DFT results

Within DFT-r2SCAN, CaYPdPt (space group Amm2, No. 38) is found to have an abs. cross section per particle volume (small sphere in water, 400–700 nm) of 18 μm²/μm³ and an abs. cross section per particle volume (small sphere in water, 700–1350 nm) of 6.4 μm²/μm³. Within DFT-r2SCAN, Mo2P3 (space group C2/m) is found to have an abs. cross section per particle volume (small sphere in water, 400–700 nm) of 9.9 μm²/μm³ and an abs. cross section per particle volume (small sphere in water, 700–1350 nm) of 4.9 μm²/μm³. Within DFT-r2SCAN, Au₅Sn (space group Cmmm, No. 65) is found to have an abs. cross section per particle volume (small sphere in water, 400–700 nm) of 22 μm²/μm³ and an abs. cross section per particle volume (small sphere in water, 700–1350 nm) of 2.6 μm²/μm³. SrMg₆Ni₆ (space group Immm, No. 71) was studied in DFT-r2SCAN, where its abs. cross section per particle volume (small sphere in water, 400–700 nm) equals 18 μm²/μm³ and its abs. cross section per particle volume (small sphere in water, 700–1350 nm) equals 5.3 μm²/μm³. WRh₆Pt₂ (space group C2/m, No. 12) was studied in DFT-r2SCAN, where its abs. cross section per particle volume (small sphere in water, 400–700 nm) equals 7.6 μm²/μm³ and its abs. cross section per particle volume (small sphere in water, 700–1350 nm) equals 2.0 μm²/μm³. Within DFT-r2SCAN, Ti₂MnNiPd₂Al₂ (space group P4̄m2, No. 115) is found to have an abs. cross section per particle volume (small sphere in water, 400–700 nm) of 11 μm²/μm³ and an abs. cross section per particle volume (small sphere in water, 700–1350 nm) of 4.7 μm²/μm³. SrSc₂Pt₉ (space group R3̄m, No. 166) was studied in DFT-r2SCAN, where its abs. cross section per particle volume (small sphere in water, 400–700 nm) equals 13 μm²/μm³ and its abs. cross section per particle volume (small sphere in water, 700–1350 nm) equals 3.8 μm²/μm³. Within DFT-r2SCAN, FeCoGa₂ (space group P4/mmm, No. 123) is found to have an abs. cross section per particle volume (small sphere in water, 400–700 nm) of 13 μm²/μm³ and an abs. cross section per particle volume (small sphere in water, 700–1350 nm) of 3.4 μm²/μm³. AuSbSe (space group Cm, No. 8) was studied in r2SCAN+rVV10, where its abs. cross section per particle volume (small sphere in water, 400–700 nm) equals 12 μm²/μm³ and its abs. cross section per particle volume (small sphere in water, 700–1350 nm) equals 3.1 μm²/μm³. Ag₂CuSbTe₄ (space group I4̄2m, No. 121) was studied in r2SCAN+rVV10, where its abs. cross section per particle volume (small sphere in water, 400–700 nm) equals 14 μm²/μm³ and its abs. cross section per particle volume (small sphere in water, 700–1350 nm) equals 7.7 μm²/μm³. Within DFT-r2SCAN, La₂PdCu₃Al₄ (space group P4̄m2, No. 115) is found to have an abs. cross section per particle volume (small sphere in water, 400–700 nm) of 25 μm²/μm³ and an abs. cross section per particle volume (small sphere in water, 700–1350 nm) of 5.4 μm²/μm³. TaNb₆Pd (space group I4/mmm, No. 139) was studied in DFT-r2SCAN, where its abs. cross section per particle volume (small sphere in water, 400–700 nm) equals 13 μm²/μm³ and its abs. cross section per particle volume (small sphere in water, 700–1350 nm) equals 2.6 μm²/μm³.